silicon carbide (space group P42/mnm); PET-OMat-S (machine-learned potential); volume of the unit cell 87.50 Å³; number of atoms in the cell 8
InAl4GaN6 (space group Pm); DFT (PBE); conventional cell volume 139.7 Å³; number of formula units Z 1; volume per atom 11.64 Å³
La4AgO7 (space group C2/m); DFT (r2SCAN); volume of the conventional unit cell (24 atoms) 378.7 Å³; volume per atom 15.78 Å³
GeNbTe6 (space group C2/m); r²SCAN+rVV10; unit-cell volume 935.4 Å³; number of formula units Z 4; volume per atom 29.23 Å³
TaAu (space group P4/mmm); PET-OMat-S (machine-learned potential); unit cell volume (Z = 1) 35.15 Å³
HfNiAl (space group P-62m); DFT (r2SCAN); unit-cell volume (9 atoms) 138.9 Å³; volume per atom 15.43 Å³
LaFBr2 (space group R3m); vdW-DF-cx; cell volume V (hexagonal axes, Z = 3) 321.0 Å³
CaZnC2O6 (space group R-3); DFT (PBEsol); unit cell volume (hexagonal axes, 30 atoms) 320.5 Å³
BeCd3S4 (space group P-43m); r²SCAN+D4; cell volume 175.1 Å³; number of atoms in the cell 8; volume per atom 21.89 Å³
LaZn (space group Pm-3m); DFT (r2SCAN); cell volume V (Z = 1) 52.98 Å³
Ti2V3Cr (space group R-3m); HSE12s; unit cell volume (hexagonal axes, 18 atoms) 255.0 Å³; volume per atom 14.16 Å³
Hf2CS (space group R3m); DFT (r2SCAN); unit cell volume (hexagonal axes) 178.1 Å³; number of atoms in the cell 12